First-principles data

With PBE+D3(BJ), we obtain for PbFCl-type SrFBr a unit cell volume (Z = 2) of 132.2 Å³ and a volume per atom of 22.03 Å³.

With r2SCAN+rVV10, we obtain for TaSCl (space group P31m, No. 157) a unit cell volume (Z = 3) of 183.4 Å³ and a volume per atom of 20.38 Å³.

With PBE+D3(BJ), we obtain for CdCaH₂F₂ (space group Cmmm, No. 65) a unit cell volume (12 atoms) of 168.1 Å³ and a volume per atom of 14.01 Å³.

Calculations on AlLaSn (space group I4/mmm, No. 139) with SevenNet-0 (machine-learned potential) yield a unit cell volume of 320.5 Å³ and a number of atoms in the cell of 12.

With r2SCAN, we obtain for Ti₂ZnN (space group Cmcm, No. 63) a unit cell volume of 201.3 Å³ and a number of atoms in the cell of 16.

With LDA, we obtain for naquite (iron monosilicide) a unit cell volume (8 atoms) of 83.96 Å³.

Calculations on V₂PtNi₈ (space group C2/m, No. 12) with SevenNet-l3i5 (machine-learned potential) yield a unit cell volume of 252.6 Å³ and a number of formula units Z of 2.

Calculations on MnAg3Se4 (space group I-42m) with PBEsol yield a unit cell volume (Z = 2) of 380.8 Å³.

With PBEsol, we obtain for V6CSe2 (space group C2/m) a unit cell volume (Z = 2) of 228.1 Å³.

Calculations on La₃Tl₃S₃TeSe₂ (space group Cm, No. 8) with MACE-MPA-0 (machine-learned potential) yield a unit cell volume of 778.8 Å³, a number of formula units Z of 2 and a volume per atom of 32.45 Å³.

With LDA, we obtain for LiS (space group P-6m2) a unit cell volume of 63.58 Å³ and a number of atoms in the cell of 4.

With MACE-MPA-0 (machine-learned potential), we obtain for AgTlTe (space group P6̄m2, No. 187) a unit cell volume of 95.66 Å³ and a number of formula units Z of 1.

Calculations on ordered Cs₀.₂Rb₀.₈I₀.₂Cl₀.₈ (space group Imm2, No. 44) with HSE06 yield a unit cell volume of 825.7 Å³ and a number of atoms in the cell of 20.

Calculations on CsCo2P2 (space group I4/mmm) with BLYP yield a unit cell volume (10 atoms) of 213.8 Å³.

With r2SCAN, we obtain for Sr₂TiTaO₆ (space group P4/mmm, No. 123) a unit cell volume (Z = 1) of 126.4 Å³.

With PBEsol, we obtain for alpha-PbO2-type titanium dioxide a unit cell volume (Z = 4) of 122.0 Å³ and a volume per atom of 10.17 Å³.

Calculations on Hf3ZrBi2As2 (space group P3m1) with PET-OMAD-S (machine-learned potential) yield a unit cell volume of 176.3 Å³ and a number of formula units Z of 1.

Calculations on 211 MAX phase vanadium aluminum carbide with vdW-DF2 yield a unit cell volume (Z = 2) of 100.1 Å³.

Calculations on tetragonal NaNbO3 (space group P4/mbm) with r2SCAN yield a unit cell volume of 118.6 Å³ and a number of formula units Z of 2.

With MS1, we obtain for CsIrS2 (space group P-3m1) a unit cell volume (4 atoms) of 91.40 Å³ and a volume per atom of 22.85 Å³.

Calculations on gamma-germanium nitride (space group Fd3̄m, No. 227) with optB86b-vdW yield a unit cell volume of 565.6 Å³, a number of atoms in the cell of 56 and a volume per atom of 10.10 Å³.

Calculations on body-centered cubic silver orthophosphate with HSEsol yield a unit cell volume of 212.6 Å³ and a number of atoms in the cell of 16.

With PET-MAD-S 1.6 (machine-learned potential), we obtain for GeSi5N8 (space group Pm) a unit cell volume of 149.8 Å³ and a number of formula units Z of 1.

Calculations on Sc₃As₂ (space group Pnma, No. 62) with r2SCAN yield a unit cell volume of 411.0 Å³ and a number of atoms in the cell of 20.